r2SCAN+SOC gives ZnInGaO4 (Cmcm) an undoped Seebeck coefficient at 900 K of -709 uV/K.
r2SCAN gives a Schottky defect in rock-salt RbBr an E<sub>form</sub> for widely separated, fully ionized defects of 2.14 eV.
HSE06 predicts that C on O's site in amorphous Si2N2O (mean over sites) (remark: this method failed its lab check in oxides; a learned potential made the glass) has a (2+/+) double donor level above the valence band of 0.42 eV, a (2+/+) double donor level below the conduction band of 4.26 eV, a (+/0) donor level above the valence band of 1.32 eV, a donor ionization energy (+/0) of 3.37 eV, an acceptor ionization energy (0/-) of 2.18 eV and a (0/-) acceptor level below the conduction band of 2.50 eV.
HSE06 gives Ti<sub>3</sub>ReCo<sub>2</sub> (P4/mmm) a ΔH<sub>f</sub> of -0.28 eV/atom.
HSE06 gives Ba<sub>2</sub>SiN<sub>2</sub> (Cmce) a calculated bandgap of 0.00 eV.
r2SCAN with HSE06 band edges gives F<sub>S</sub> in ordered MgSe<sub>0.5</sub>S<sub>0.5</sub> (R-3m) (in the growth that favours it most) an E<sub>form</sub> at the VBM (q = +1) of -0.97 eV, an E<sub>form</sub> at the VBM (q = 0) of 1.87 eV and an E<sub>form</sub> at the VBM (q = -1) of 4.83 eV.
r2SCAN predicts that the (10-11) surface of YFeCo3B (P6/mmm) (ending in half a plane of Y over Fe) has a tensile surface stress τ averaged over in-plane directions of 0.9 N/m.
vdW-DF2 predicts that Sc<sub>2</sub>NiAl (P4/mmm) has a ΔH<sub>f</sub> of -0.53 eV/atom.
r2SCAN+D3(BJ) gives InSbSeTe<sub>2</sub> (C2/m) a ΔH<sub>f</sub> of -0.35 eV/atom.
r2SCAN gives Li<sub>4</sub>ZnCl<sub>6</sub> (Cc) an electron density-of-states effective mass of 0.50 m_e, an effective density of states in the conduction band at room temperature of 8.8e+18 per cm³, an E<sub>CB2</sub> − E<sub>CB1</sub> of 0.92 eV, a hole effective mass m<sub>h</sub>* of 3.9 m_e, a hole DOS effective mass of 5.9 m_e and a valence band effective density of states N<sub>v</sub> at room temperature of 3.6e+20 per cm³.
r2SCAN+rVV10 predicts that the ML MoSe<sub>2</sub>/Rh(100) interface has an unrelaxed work of separation W<sub>sep</sub> of 1.495 J/m², a height of the monolayer above the substrate surface of 2.302 Å, a WF of the contact of 5.195 eV and a ΔE<sub>vac</sub> on adding the sheet of -0.553 eV.
AFQMC on cohesion (with the RPA's size correction) gives BaBe2N2 (I4/mcm) an E<sub>coh</sub> (AFQMC) of 4.87 eV/atom and a correlation fraction of the cohesive energy (E<sub>coh</sub>^corr/E<sub>coh</sub>) of 36 %.